At the DFT (r2SCAN) level, triclinic La$_4$FeAl (P$\bar{1}$, no. 2) shows a calculated band-gap energy of 0.0 eV.

At the DFT (r2SCAN) level, rhombohedral La$_2$SeF$_4$ (R$\bar{3}$m, no. 166) shows a calculated band-gap energy of 3.4 eV.

At the HISS level, orthorhombic PtGe$_2$ (Pnnm, no. 58) shows a calculated band-gap energy of 0.0 eV. When it is measured, the band gap is 0 eV (metallic, no gap).

According to hybrid DFT (HSE06), monoclinic Y$_3$Sc$_3$Ta$_2$O$_{14}$ (C2, no. 5) (lattice fixed to that of Y$_3$Lu$_3$Ta$_2$O$_{14}$) has a calculated band-gap energy of 5.1 eV.

At the hybrid DFT (HSE06) level, K2OsO2BrCl3 (Fmm2) shows a calculated band-gap energy of 3.4 eV.

At the hybrid DFT (HSE06) level, orthorhombic AgHgTeCl (Pbam, no. 55) shows a calculated band-gap energy of 1.6 eV.

According to HSEsol, Al3In3P2As3Sb (Pmm2) has a calculated band-gap energy of 1.2 eV.

At the hybrid DFT (HSE06) level, tetragonal LiAgSr$_2$Te$_2$F$_2$ (P$\bar{4}$m2, no. 115) shows a calculated band-gap energy of 2.8 eV.

According to PBEsol+DMFT, La3Rh2CdGa2 (Amm2) (on the lattice of La3Rh2InGa2) has a calculated band-gap energy of 0.0 eV.

At the hybrid DFT (HSE06) level, tetragonal Y$_2$Mn$_3$NiSi$_4$ (P$\bar{4}$m2, no. 115) shows a calculated band-gap energy of 0.0 eV.

According to HISS, rhombohedral Hg$_3$SnZnTe$_5$ (R3m, no. 160) (lattice fixed to that of Pb$_3$SnZnTe$_5$) (remark: doubtful: a control may not isolate what it is meant to, or may not be quite as described) has a calculated band-gap energy of 0.0 eV.

At the GW (G0W0 from r2SCAN) level, rhombohedral Mo$_4$Se$_7$S (R3m, no. 160) shows a calculated band-gap energy of 1.3 eV.